First-principles data

* GaAlO₃ (R32), neutral Al vacancy, Al-rich limit: r²SCAN defect formation energy (no ionic relaxation) 14.28 eV, ΔM_tot 3 μB